When F on S's site in ZnS (space group P3m1) (site 1a at 0 0 0.34) is calculated with r2SCAN with HSE06 band edges, the transition level (+/-) above Ev is 2.53 eV and the transition level (+/-) below Ec is 0.86 eV.

We ran r²SCAN on Ru2Co3Ni2 (space group R3m) and found that its DOS within ~0.2 eV of EF is 1.137 states/eV per atom, its spin polarisation in the vicinity of the Fermi level is -31.13 % and its max. atomic spin moment ms is 2.057 μ_B.

We ran r2SCAN+rVV10 on intermetallic TaNi2Ga (space group P4/mmm, no. 123) (with the lattice vectors of VNi2Ga) and found that its DOS within ~0.2 eV of EF is 0.609 states/eV per atom and its average Fermi velocity is 4.816 10⁵ m/s.

We ran r2SCAN+rVV10 on P-6m2 NbN(10-11) on a P6_3mc CdS(10-10) substrate and found that its minimum interfacial distance is 2.41 Å and its interfacial dipole energy is -0.69 eV.

We ran r2SCAN with HSE06 band edges on an iron substitutional on rhodium (Fe_Rh) in RhF3 (rhodium fluoride) (space group R-3c, no. 167) and found that its number of unpaired electrons in the 0 charge state is 5.

When LaHBr2 (space group P6_3/mmc, no. 194) (600 K) is calculated with r2SCAN+rVV10, the 100 × F_cubic/F_harmonic at classical thermal displacements is 29, the percent of heat-carrying phonon scattering due to four-phonon processes is 18 and the percentage contribution of tunneling to thermal conductivity is 2.

We ran r2SCAN, Reuss's bound at 300 K on Sc2CdN (scandium cadmium nitride) (space group Pmmn, no. 59) and found that its bulk modulus in the Reuss approximation at T = 300 K from the r2SCAN meta-GGA is 92.5 GPa.

We ran MACE-MPA-0 (machine-learned potential) on VCr3B8 (vanadium chromium boride) (space group P6/mmm, no. 191) and found that its Debye characteristic temperature from elastic data is 1015 K.

When Pmn2_1 Ag3PS4(100) on a P-3m1 Li2CeN2(0001) substrate is calculated with r2SCAN+rVV10 with HSE06 band edges, the valence band offset ΔEv (positive if lower in Li2CeN2) is -1.23 eV and the conduction band offset ΔEc (positive if lower in Li2CeN2) is -1.61 eV.

When Ca2InTaO6 (space group C2/m) is calculated with r²SCAN, the C44 is 85.4 GPa, the C55 is 82.7 GPa, the C66 is 62.5 GPa, the C15 is -4.0 GPa, the C25 is -12.6 GPa and the C35 is -23.3 GPa.

We ran r2SCAN+rVV10 on I-42d CuGaSe2(110) on a F-43m GaP(110) substrate and found that its ideal work of adhesion is 1.56 J/m², its minimum distance across the interface is 2.20 Å and its dipole at the interface is 0.00 eV.

When Sc6CN2 (space group P-31m, no. 162) is calculated with PBEsol, the formation enthalpy is -1.1 eV atom⁻¹.

We ran r²SCAN on Cu4Zn (space group I4/m) and found that its rigidity modulus is 50.8 GPa, its E is 137 GPa, its ν is 0.35, its density is 8.98 g/cc, its bulk modulus B is 152 GPa and its universal anisotropy is 2.4.

We ran B3LYP on AgCuAl2Se4 (space group Amm2) (remark: doubtful: it includes the strain energy of another functional's geometry) and found that its relative energy vs. I-42m ordering is 8.279 meV per atom.

When P6/mmm ZrB2(10-11) on a P6_3/mmc BaAgP(0001) substrate is calculated with r2SCAN+rVV10, the minimum interfacial distance is 2.92 Å and the interfacial dipole energy is 2.31 eV.

We ran r2SCAN+U on graftonite Fe3P2O8 and found that its distance to the convex hull is 15 meV per atom and its density is 3.92 g/cc. Experiment gives Fe3P2O8 (sarcopside, P21/c) a density of 3.94 g/cm³ (calculated from X-ray cell).